First-principles data

Compound & Space group & Functional & Result \\
\hline
Sc$_2$NiPdC & P4/mmm, No. 123 & r2SCAN meta-GGA & energy above hull (E$_{hull}$) 48 meV atom⁻¹; cohesive energy 5.51 eV/atom; Fermi-level density of states 0.43 per eV per atom; γ$_{band}$ 5.05 mJ/(mol K²); mass density 5.93 g cm⁻³ \\
WPtAu & P4/nmm, No. 129 & r2SCAN meta-GGA & energy above hull (E$_{hull}$) 59 meV atom⁻¹; cohesive energy 5.81 eV/atom; Fermi-level density of states 0.41 per eV per atom; γ$_{band}$ 2.94 mJ/(mol K²); mass density 19.68 g cm⁻³; energy of formation including the spin-orbit interaction -0.099 eV/atom \\
Sc$_2$ZnGa & Fm$\bar{3}$m, No. 225 & r2SCAN meta-GGA & energy above hull (E$_{hull}$) 2 meV atom⁻¹; cohesive energy 3.65 eV/atom; Fermi-level density of states 0.65 per eV per atom; γ$_{band}$ 6.16 mJ/(mol K²); mass density 5.06 g cm⁻³ \\
SrIrPtAl$_5$ & Imm2, No. 44 & r2SCAN meta-GGA & energy above hull (E$_{hull}$) 32 meV atom⁻¹; cohesive energy 4.88 eV/atom; Fermi-level density of states 0.39 per eV per atom; γ$_{band}$ 7.36 mJ/(mol K²); mass density 6.66 g cm⁻³; energy of formation including the spin-orbit interaction -0.805 eV/atom \\
La$_3$Pd$_7$Au$_2$ & R$\bar{3}$m, No. 166 & r2SCAN meta-GGA & energy above hull (E$_{hull}$) 47 meV atom⁻¹; cohesive energy 4.72 eV/atom; Fermi-level density of states 0.49 per eV per atom; γ$_{band}$ 13.9 mJ/(mol K²); mass density 10.92 g cm⁻³; energy of formation including the spin-orbit interaction -0.773 eV/atom \\
SrMgCu & C2/m & r2SCAN meta-GGA & energy above hull (E$_{hull}$) 42 meV atom⁻¹; cohesive energy 2.52 eV/atom; Fermi-level density of states 0.66 per eV per atom; γ$_{band}$ 4.65 mJ/(mol K²); mass density 3.58 g cm⁻³ \\
Pt2Ag4Au3 & P-1 & r2SCAN meta-GGA & energy above hull (E$_{hull}$) 34 meV atom⁻¹; cohesive energy 3.72 eV/atom; Fermi-level density of states 0.30 per eV per atom; γ$_{band}$ 6.39 mJ/(mol K²); mass density 15.52 g cm⁻³; energy of formation including the spin-orbit interaction -0.032 eV/atom \\
Hf2ZrS & Cmcm & r2SCAN meta-GGA & energy above hull (E$_{hull}$) 94 meV atom⁻¹; cohesive energy 6.18 eV/atom; Fermi-level density of states 0.46 per eV per atom; γ$_{band}$ 4.36 mJ/(mol K²); mass density 10.49 g cm⁻³; energy of formation including the spin-orbit interaction -0.835 eV/atom \\
Sm$_2$Ru$_3$Si$_5$ & P4/mnc, No. 128 & r2SCAN meta-GGA & energy above hull (E$_{hull}$) 0.0 meV atom⁻¹; Fermi-level density of states 0.26 per eV per atom; γ$_{band}$ 6.2 mJ/(mol K²); mass density 7.50 g cm⁻³ \\
Sc$_4$FeSb & C2/c, No. 15 & r2SCAN meta-GGA & energy above hull (E$_{hull}$) 80 meV atom⁻¹; cohesive energy 4.30 eV/atom; Fermi-level density of states 0.56 per eV per atom; γ$_{band}$ 7.86 mJ/(mol K²); mass density 4.50 g cm⁻³; energy of formation including the spin-orbit interaction -0.411 eV/atom \\
NaBaRu$_2$O$_8$ & C2/m, No. 12 & r2SCAN meta-GGA & energy above hull (E$_{hull}$) 73 meV atom⁻¹; cohesive energy 4.64 eV/atom; Fermi-level density of states 0.38 per eV per atom; γ$_{band}$ 10.8 mJ/(mol K²); mass density 4.15 g cm⁻³ \\
MgTi5Ir6 & Immm & r2SCAN meta-GGA & energy above hull (E$_{hull}$) 31 meV atom⁻¹; cohesive energy 6.55 eV/atom; Fermi-level density of states 0.75 per eV per atom; γ$_{band}$ 21.1 mJ/(mol K²); mass density 13.17 g cm⁻³; energy of formation including the spin-orbit interaction -0.884 eV/atom \\